DFT results

HSEsol+SOC run on tetragonal PtPdSi [P4/nmm] finished: average volume per atom = 14 Å3/atom
r2SCAN meta-GGA run on Zr2TiNi4As4 [Pm] finished: electronic DOS at the Fermi energy = 0.19 per eV per atom
r2SCAN meta-GGA run on rhombohedral SrAu6Ge3 [R3] finished: Im ε_inter at ħω = 0.5 eV = 86, Im ε_inter at ħω = 0.75 eV = 44, Im ε_inter at ħω = 1 eV = 37, Im ε_inter at ħω = 1.25 eV = 30, Im ε_inter at ħω = 1.5 eV = 25, Im ε_inter at ħω = 2 eV = 24
r2SCAN meta-GGA run on Ca2Pd2Cu [Immm] finished: Ca 3d projected DOS at the Fermi level (states/eV per Ca atom) = 0.22, Pd 4d projected DOS at the Fermi level (states/eV per Pd atom) = 0.11, Cu 3d projected DOS at the Fermi level (states/eV per Cu atom) = 0.091
r2SCAN meta-GGA run on Ba2TmNbO6 [Fm-3m] finished: Tr(ε_∞)/3 = 4.44
r2SCAN meta-GGA run on monoclinic K4BN2Cl [C2/m] finished: crystallographic density D_x = 2.29 g/cm3, ΔE vs. competing phases = 100 meV/atom, E_coh = 3.44 eV/atom
DFT (PBEsol) run on tetragonal SnGeO4 [I-4m2] finished: frequency of the lowest Γ-point optical mode (negative values denote imaginary frequencies) = 142.0 cm⁻¹, direction-averaged lattice contribution to the thermal conductivity at 300 K = 10.73 W/m·K, directionally averaged lattice thermal conductivity at 300 K without isotope scattering = 10.86 W/m·K
HSE06 hybrid DFT run on rhombohedral SrZrP2 [R-3m] finished: calculated band gap = 0.0 eV
r2SCAN meta-GGA run on TaNbPd2B2 [Amm2] finished: calculated band gap = 0.0 eV
r2SCAN meta-GGA run on tetragonal RuRh5Ni2 [I4/mmm], Ag_Ru, 1 in 4 finished: near-Fermi-level density of states (DOS, window half-width ≈ 0.4 eV) = 1.013 states/eV per atom, spin polarization P close to the Fermi level = -16.61 %, net spin magnetization integrated over the cell = 21.64 Bohr magnetons, highest spin moment of any atom = 1.367 Bohr magnetons
optB86b-vdW run on tetragonal IrNi2GaB [P4/mmm] finished: average volume per atom = 12 Å3/atom
r2SCAN meta-GGA run on La2Au5Al5 [Pmmm] finished: Fermi-level DOS including spin-orbit effects = 0.32 per eV per atom